DFT results

Task: estimate the HSE06 hybrid DFT result for Sr7CaN4 (space group R3m).
Answer: unit cell volume (hexagonal axes) 1046 Å³ and number of formula units Z 3

Task: estimate the DFT-LDA result for KRb2TlCl6 (space group R-3).
Answer: unit cell volume (hexagonal axes) 888.9 Å³ and number of formula units Z 3